Simulation summary

Compound  Symmetry  Theory  C11 [GPa]  C12 [GPa]  C13 [GPa]  C33 [GPa]  C44 [GPa]  C14 [GPa]
SrMg$_2$(PO$_4$)$_2$  P-3, No. 147  r2SCAN meta-GGA  126  61.1  59.8  119  26.3  6.6